Crystal & Space group & Theory & Result \\
\hline
magnesium palladium antimonide Mg$_3$Pd$_{12}$Sb & P4/mmm & r²SCAN & Pd 4d projected DOS at the Fermi level (states/eV per Pd atom) 0.78; Sb 5s projected DOS at the Fermi level (states/eV per Sb atom) 0.030; Sb 5p projected DOS at the Fermi level (states/eV per Sb atom) 0.26 \\
Ti-Zn compound TiZn$_{15}$ & P-6m2 & r²SCAN & Ti 3d projected DOS at the Fermi level (states/eV per Ti atom) 1.59; Zn 3d projected DOS at the Fermi level (states/eV per Zn atom) 0.009 \\
strontium silicide Sr$_5$Si$_7$ & P-62m & r²SCAN & Sr 4d projected DOS at the Fermi level (states/eV per Sr atom) 0.24; Si 3p projected DOS at the Fermi level (states/eV per Si atom) 0.14 \\
Pt-Cu compound Pt$_7$Cu$_2$ & P-31m & r²SCAN & Pt 5d projected DOS at the Fermi level (states/eV per Pt atom) 0.97; Cu 3d projected DOS at the Fermi level (states/eV per Cu atom) 0.38 \\
Nb14VRu & P4/mmm & r²SCAN & Nb 4d projected DOS at the Fermi level (states/eV per Nb atom) 0.95; V 3d projected DOS at the Fermi level (states/eV per V atom) 1.03; Ru 4d projected DOS at the Fermi level (states/eV per Ru atom) 0.60 \\
yttrium scandium selenide Y$_4$ScSe$_5$ & I4/mmm & r²SCAN & Y 4d projected DOS at the Fermi level (states/eV per Y atom) 0.80; Sc 3d projected DOS at the Fermi level (states/eV per Sc atom) 1.30; Se 4p projected DOS at the Fermi level (states/eV per Se atom) 0.075 \\
WTcIr2 & Cmcm & r²SCAN & W 5d projected DOS at the Fermi level (states/eV per W atom) 0.30; Tc 4d projected DOS at the Fermi level (states/eV per Tc atom) 0.74; Ir 5d projected DOS at the Fermi level (states/eV per Ir atom) 0.35 \\
YHfCu2Sn2 & P-3m1 & r²SCAN & Y 4d projected DOS at the Fermi level (states/eV per Y atom) 0.47; Hf 5d projected DOS at the Fermi level (states/eV per Hf atom) 0.85; Cu 3d projected DOS at the Fermi level (states/eV per Cu atom) 0.068; Sn 5s projected DOS at the Fermi level (states/eV per Sn atom) 0.005; Sn 5p projected DOS at the Fermi level (states/eV per Sn atom) 0.15 \\
W-Ni-Pt compound WNiPt$_2$ & Pmmm & r²SCAN & W 5d projected DOS at the Fermi level (states/eV per W atom) 0.93; Ni 3d projected DOS at the Fermi level (states/eV per Ni atom) 0.83; Pt 5d projected DOS at the Fermi level (states/eV per Pt atom) 0.36 \\
Ca-Ir-In compound Ca$_3$Ir$_4$In$_7$ & C2/m & r²SCAN & Ca 3d projected DOS at the Fermi level (states/eV per Ca atom) 0.25; Ir 5d projected DOS at the Fermi level (states/eV per Ir atom) 0.54; In 5s projected DOS at the Fermi level (states/eV per In atom) 0.051; In 5p projected DOS at the Fermi level (states/eV per In atom) 0.35 \\
strontium nickel arsenide Sr$_2$NiAs$_2$ & C2/m & r²SCAN & Sr 4d projected DOS at the Fermi level (states/eV per Sr atom) 0.21; Ni 3d projected DOS at the Fermi level (states/eV per Ni atom) 1.10; As 4s projected DOS at the Fermi level (states/eV per As atom) 0.011; As 4p projected DOS at the Fermi level (states/eV per As atom) 0.43 \\
Y2Cu3Si & Fmmm & r²SCAN & Y 4d projected DOS at the Fermi level (states/eV per Y atom) 1.02; Cu 3d projected DOS at the Fermi level (states/eV per Cu atom) 0.12; Si 3p projected DOS at the Fermi level (states/eV per Si atom) 0.46 \\
Zr-Pd-Pt compound Zr$_4$Pd$_3$Pt & Pm & r²SCAN & Zr 4d projected DOS at the Fermi level (states/eV per Zr atom) 0.98; Pd 4d projected DOS at the Fermi level (states/eV per Pd atom) 0.14; Pt 5d projected DOS at the Fermi level (states/eV per Pt atom) 0.12 \\
calcium silver silicide Ca$_2$Ag$_2$Si & Immm & r²SCAN & Ca 3d projected DOS at the Fermi level (states/eV per Ca atom) 0.28; Ag 4d projected DOS at the Fermi level (states/eV per Ag atom) 0.021; Si 3p projected DOS at the Fermi level (states/eV per Si atom) 0.19 \\
Y-Pt-Cu-Ga compound Y$_2$PtCu$_3$Ga$_4$ & P-4m2 & r²SCAN & Y 4d projected DOS at the Fermi level (states/eV per Y atom) 0.82; Pt 5d projected DOS at the Fermi level (states/eV per Pt atom) 0.41; Cu 3d projected DOS at the Fermi level (states/eV per Cu atom) 0.13; Ga 4s projected DOS at the Fermi level (states/eV per Ga atom) 0.040; Ga 4p projected DOS at the Fermi level (states/eV per Ga atom) 0.41 \\
lithium yttrium aluminum oxide LiY$_2$AlO & P4/mmm & r²SCAN & Y 4d projected DOS at the Fermi level (states/eV per Y atom) 0.31; Al 3p projected DOS at the Fermi level (states/eV per Al atom) 0.14; O 2p projected DOS at the Fermi level (states/eV per O atom) 0.005 \\
AuGeS & Amm2 & r²SCAN & Au 5d projected DOS at the Fermi level (states/eV per Au atom) 0.17; Ge 4s projected DOS at the Fermi level (states/eV per Ge atom) 0.18; Ge 4p projected DOS at the Fermi level (states/eV per Ge atom) 0.32; S 3p projected DOS at the Fermi level (states/eV per S atom) 0.23 \\
yttrium palladium boride YPd$_3$B & P4mm & r²SCAN & Y 4d projected DOS at the Fermi level (states/eV per Y atom) 0.25; Pd 4d projected DOS at the Fermi level (states/eV per Pd atom) 0.078; B 2p projected DOS at the Fermi level (states/eV per B atom) 0.23 \\
yttrium nickel indium germanide Y$_2$Ni$_4$InGe$_3$ & P-4m2 & r²SCAN & Y 4d projected DOS at the Fermi level (states/eV per Y atom) 0.61; Ni 3d projected DOS at the Fermi level (states/eV per Ni atom) 0.59; In 5s projected DOS at the Fermi level (states/eV per In atom) 0.037; In 5p projected DOS at the Fermi level (states/eV per In atom) 0.28; Ge 4s projected DOS at the Fermi level (states/eV per Ge atom) 0.024; Ge 4p projected DOS at the Fermi level (states/eV per Ge atom) 0.35 \\
calcium gold antimonide CaAu$_6$Sb$_2$ & C2/m & r²SCAN & Ca 3d projected DOS at the Fermi level (states/eV per Ca atom) 0.20; Au 5d projected DOS at the Fermi level (states/eV per Au atom) 0.081; Sb 5s projected DOS at the Fermi level (states/eV per Sb atom) 0.039; Sb 5p projected DOS at the Fermi level (states/eV per Sb atom) 0.61 \\
Ba-Mg-Zn-Al compound Ba$_2$Mg$_6$ZnAl & R-3m & r²SCAN & Ba 5d projected DOS at the Fermi level (states/eV per Ba atom) 0.73; Zn 3d projected DOS at the Fermi level (states/eV per Zn atom) 0.004; Al 3p projected DOS at the Fermi level (states/eV per Al atom) 0.39 \\
BaCoGe & P4/nmm & r²SCAN+rVV10 & Ba 5d projected DOS at the Fermi level (states/eV per Ba atom) 0.61; Co 3d projected DOS at the Fermi level (states/eV per Co atom) 0.41; Ge 4s projected DOS at the Fermi level (states/eV per Ge atom) 0.015; Ge 4p projected DOS at the Fermi level (states/eV per Ge atom) 0.22 \\
Ti-Pd-Zn compound Ti$_2$PdZn$_5$ & I4/mmm & r²SCAN & Ti 3d projected DOS at the Fermi level (states/eV per Ti atom) 0.75; Pd 4d projected DOS at the Fermi level (states/eV per Pd atom) 0.14; Zn 3d projected DOS at the Fermi level (states/eV per Zn atom) 0.009 \\
RbAg2IrCl8 & P-1 & r²SCAN+rVV10 & Ag 4d projected DOS at the Fermi level (states/eV per Ag atom) 0.45; Ir 5d projected DOS at the Fermi level (states/eV per Ir atom) 1.61; Cl 3p projected DOS at the Fermi level (states/eV per Cl atom) 0.33 \\